First-principles data

1. Zn3Y2Mn (P4/mmm): HISS magnetization M 0.69 μB per atom